First-principles data

At the DFT-r2SCAN level, La3Si4Sr3 [Amm2, #38] shows a ρλ along the worst axis of 343 ×10⁻¹⁶ Ω m².
According to DFT-r2SCAN, Al2Pd5Pt [Pbam, #55] has a ρλ along the worst axis of 11.0 ×10⁻¹⁶ Ω m².
According to DFT-r2SCAN, Au3BaIn [Cmcm, #63] has a ρλ along the worst axis of 34.8 ×10⁻¹⁶ Ω m².
At the DFT-r2SCAN level, GeMg3Rh4 [P4/mmm, #123] shows a ρλ along the worst axis of 14.5 ×10⁻¹⁶ Ω m².
At the DFT-r2SCAN level, ordered Hf0.8Zr0.2Zn [P4/mmm, #123] shows a ρλ along the worst axis of 40.8 ×10⁻¹⁶ Ω m².
According to DFT-r2SCAN, Y2CoZn [P4/mmm] has a ρλ along the worst axis of 36.9 ×10⁻¹⁶ Ω m².
At the DFT-r2SCAN level, Mn2NbTi [P4/mmm, #123] shows a ρλ along the worst axis of 10.1 ×10⁻¹⁶ Ω m² and a current spin polarization of -29 %.
At the r2SCAN+rVV10 level, Se2SnY4 [Cmcm, #63] shows a ρλ along the worst axis of 55.9 ×10⁻¹⁶ Ω m² and a current spin polarization of 13 %.
According to DFT-r2SCAN, Ti2IrPt5 [Pbam] has a ρλ along the worst axis of 24.4 ×10⁻¹⁶ Ω m².
According to DFT-r2SCAN, Sc2PdPt2Zn [Ibam] has a ρλ along the worst axis of 30.1 ×10⁻¹⁶ Ω m².
At the DFT-r2SCAN level, BIr2ScSi [I4mm, #107] shows a ρλ along the worst axis of 16.0 ×10⁻¹⁶ Ω m².
According to r2SCAN+U, FeMg3O6 [R-3, #148] has a ρλ along the worst axis of 47.8 ×10⁻¹⁶ Ω m² and a current spin polarization of -100 %.
According to DFT-r2SCAN, BaPt2Zn9 [I41/amd] has a ρλ along the worst axis of 20.3 ×10⁻¹⁶ Ω m².
At the DFT-r2SCAN level, Ca3In4Mg4 [Immm, #71] shows a ρλ along the worst axis of 27.2 ×10⁻¹⁶ Ω m².
At the DFT-r2SCAN level, C4ScTaTi2 [I4/mmm, #139] shows a ρλ along the worst axis of 27.2 ×10⁻¹⁶ Ω m².
At the DFT-r2SCAN level, B2Ni5Y [Immm, #71] shows a ρλ along the worst axis of 15.9 ×10⁻¹⁶ Ω m².
According to DFT-r2SCAN, PtRhSn [P63/mmc, #194] has a ρλ along the worst axis of 30.9 ×10⁻¹⁶ Ω m².
According to DFT-r2SCAN, La5Ge2Bi [I4/mcm] has a ρλ along the worst axis of 57.5 ×10⁻¹⁶ Ω m² and a current spin polarization of 28 %.
At the DFT-r2SCAN level, MgPdSr [P4/nmm, #129] shows a ρλ along the worst axis of 42.0 ×10⁻¹⁶ Ω m².
According to DFT-r2SCAN, Y2Zn3Sn [Pmm2] has a ρλ along the worst axis of 19.5 ×10⁻¹⁶ Ω m².
According to DFT-r2SCAN, MnSi2Y [Cmcm, #63] has a ρλ along the worst axis of 43.6 ×10⁻¹⁶ Ω m².
According to DFT-r2SCAN, AgCa4PdPt2 [R-3m, #166] has a ρλ along the worst axis of 21.3 ×10⁻¹⁶ Ω m².
According to DFT-r2SCAN, CoLa4Zn2 [P21/m, #11] has a ρλ along the worst axis of 35.2 ×10⁻¹⁶ Ω m².
At the DFT-r2SCAN level, Ni5SnP [P4/mmm] shows a ρλ along the worst axis of 12.4 ×10⁻¹⁶ Ω m².
According to DFT-r2SCAN, Co6Ga5V [Cmmm, #65] has a ρλ along the worst axis of 30.0 ×10⁻¹⁶ Ω m².
At the DFT-r2SCAN level, NiRh3V2 [Cmmm, #65] shows a ρλ along the worst axis of 13.5 ×10⁻¹⁶ Ω m² and a current spin polarization of 5 %.
At the DFT-r2SCAN level, AuIn7La2 [P4mm, #99] shows a ρλ along the worst axis of 72.1 ×10⁻¹⁶ Ω m².
According to DFT-r2SCAN, CGaTa2 [R-3m, #166] has a ρλ along the worst axis of 12.4 ×10⁻¹⁶ Ω m².
At the DFT-r2SCAN level, Nb5W4Rh [P4/mmm] shows a ρλ along the worst axis of 16.5 ×10⁻¹⁶ Ω m².
According to DFT-r2SCAN, Co2InTi3 [P4/mmm, #123] has a ρλ along the worst axis of 61.2 ×10⁻¹⁶ Ω m².
At the r2SCAN+rVV10 level, MnNi2Te3 [P21/m, #11] shows a ρλ along the worst axis of 50.4 ×10⁻¹⁶ Ω m² and a current spin polarization of 16 %.
According to DFT-r2SCAN, La5SrZn4 [P4/mmm, #123] has a ρλ along the worst axis of 265 ×10⁻¹⁶ Ω m² and a current spin polarization of 0.0 %.